monoclinic Cm₅Re₂O₁₂ (C2/m, No. 12) by r2SCAN → volume of the unit cell 537.7 Å³, number of atoms in the cell 38
tetragonal Cu₂InBS₄ (I-4, No. 82) by B3LYP → cell volume 297.0 Å³, number of atoms in the cell 16
rhombohedral FeCoF₆ (R-3, No. 148) by r2SCAN+rVV10 → volume of the unit cell (hexagonal axes, Z = 3) 282.7 Å³, volume per atom 11.78 Å³
orthorhombic Co₅Cu₃ (Fmm2, No. 42) by MEAM (force field) → cell volume V 368.9 Å³, number of formula units Z 4
tetragonal ThHgBiN (P4/nmm, No. 129) by LDA → unit cell volume 178.6 Å³, number of formula units Z 2
dehydroxylated pyrophyllite (Al2Si4O11) (P-1) by HSE06+D3(BJ) → unit cell volume (17 atoms) 216.6 Å³
UCuSb2 (P4/nmm) by SevenNet-l3i5 (machine-learned potential) → unit-cell volume 178.1 Å³, number of atoms in the cell 8
hexagonal ZnMoO₄ (P6₃mc, No. 186) by r2SCAN → unit-cell volume 305.8 Å³, number of atoms in the cell 12
triclinic Bi₇FeSb₂₄S₄₈ (P1, No. 1) by r2SCAN+rVV10 → volume of the unit cell (80 atoms) 2002 Å³
monoclinic Y₃ScSi₃ (P2₁/c, No. 14) by r2SCAN → unit cell volume (Z = 4) 632.5 Å³, volume per atom 22.59 Å³
ZnV7O12 (P1) by r2SCAN+U → unit cell volume (20 atoms) 196.6 Å³
rhombohedral Mn₆RuOs (R-3m, No. 166) by r2SCAN → cell volume V (hexagonal axes, 24 atoms) 335.8 Å³
cubic K₂SCl₆ (Fm-3m, No. 225) by PET-MAD-S 1.6+D3(BJ) (machine-learned potential) → unit-cell volume 886.9 Å³, number of atoms in the cell 36, volume per atom 24.64 Å³
tetragonal SrSeO₄ (I4₁/a, No. 88) by PBEsol → volume of the conventional unit cell 330.4 Å³, number of atoms in the cell 24
triclinic LiFeS₂ (P1, No. 1) by r2SCAN+rVV10 → volume of the conventional unit cell 393.0 Å³, number of formula units Z 5
triclinic Li₂CoMnO₄ (P1, No. 1) by r2SCAN+U → unit-cell volume (Z = 2) 138.1 Å³